| Crystal | Symmetry | Theory | net magnetization [μ_B/atom] |
|---|---|---|---|
| Hg₈MoAs₇P₈ | No. 1 | r2SCAN+rVV10 | 0.00 |